| Compound | Space group | Case | Theory | Remark | Result | expt. |
|---|---|---|---|---|---|---|
| CsNdTe₂ | R3̄m, No. 166 | evaluated at temperature T = 300 K | r2SCAN+rVV10 | - | frequency below which phonons contribute 50% of κL 39 1/cm; frequency below which phonons contribute 90% of κL 80 1/cm | - |
| manganese(II) niobate (MnNb₂O₆) | C2/m, No. 12 | - | r2SCAN+U | - | effective mass of electrons along the crystallographic b axis 0.85 m_0; electron effective mass perpendicular to the bc plane 4.4 m_0; electron effective mass along c 20 m_0 | - |
| melt-quenched amorphous O₆₀Sr₂₀Ti₂₀ | - | tungsten-for-titanium substitution, site-to-site average | hybrid DFT (HSE06) | this method missed its lab check; a learned potential made the glass | vertical trap level above the valence band edge for q = +2 → +1 4.31 eV; E_CBM − ε_vert(+2→+1) 0.45 eV; vertical trap level above the valence band edge for q = +1 → +2 1.99 eV; E_CBM − ε_vert(+1→+2) 2.81 eV; vertical trap level above the valence band edge for q = 0 → +1 2.41 eV; E_CBM − ε_vert(0→+1) 2.39 eV | - |
| Sc2ZrO | Cmmm | - | DFT (r2SCAN) | - | elastic tensor component C44 37.9 GPa; elastic tensor component C55 84.6 GPa; elastic tensor component C66 79.8 GPa | - |
| Ag2CrO4 | Fd-3m | - | hybrid DFT (HSE06) | - | computed VBM–CBM gap 2.5 eV | Ag2CrO4 (Pnma): band gap = 1.8 eV |
| CuAu₅Zn₄ | P4/mmm, No. 123 | - | DFT (r2SCAN) | - | Au–Zn nearest-neighbor distance 2.69 angstrom; Cu–Au nearest-neighbor distance 2.69 angstrom | - |
| ZrPd₃/4H-SiC(0001̄) Schottky contact | - | - | DFT (r2SCAN) | - | interfacial energy 1.44 J m-2 | - |
| Co₇Ni₂ | P3̄1m, No. 162 | (101̄0) slab, 11.0 Å slab | EAM (force field) | - | surface energy γ 3.2 J m-2 | - |
| Y8GeSb3Te4 | R-3m | - | r2SCAN+rVV10 | - | volume 29 Å^3/atom | - |
| SrAuZn | Pnma, No. 62 | - | DFT (r2SCAN) | - | L* (CIELAB colour) 79; CIE 1976 a* coordinate -1; CIELAB yellow-blue coordinate b* -7; C* 7 | - |
| boron disulfide (BS₂) | P2₁/c, No. 14 | - | DFT (r2SCAN) | - | electron-phonon contribution to the band gap temperature coefficient at room temperature (fixed lattice) -0.52 meV/K; electron-phonon zero-point renormalization of the band gap (fixed lattice) -143 meV; electron-phonon renormalization of the band gap at room temperature (fixed lattice) -252 meV | - |
| titanium(III) oxide chloride (TiOCl) | Pmmn, No. 59 | evaluated at temperature T = 600 K | r2SCAN+U+rVV10 | - | lattice thermal conductivity along the a axis 5.8 W/m-K; b-direction phonon thermal conductivity kph 7.8 W/m-K; c-axis lattice thermal conductivity 0.75 W/m-K | - |